Calculated properties

r²SCAN+rVV10 run on ZrIn3(110) surface in I4/mmm finished: surface energy γ = 1.34 J m⁻²